PbFCl-type lanthanum fluoride selenide in P4/nmm was studied in PET-MAD-S 1.6 (machine-learned potential), where its cell volume V equals 124.1 Å³, its number of atoms in the cell equals 6 and its volume per atom equals 20.68 Å³.

Within DFT (PBEsol), monoclinic As2BrCISr2 in Cm is found to have a conventional cell volume (14 atoms) of 439.7 Å³ and a volume per atom of 31.41 Å³.

Within PET-MAD-S 1.6 (machine-learned potential), cubic BiGa4Sb3 in P-43m is found to have a unit cell volume of 237.7 Å³ and a number of formula units Z of 1.

Within DFT (PBEsol), Y6IrRhO14 in C2 is found to have a conventional cell volume (44 atoms) of 556.8 Å³ and a volume per atom of 12.65 Å³.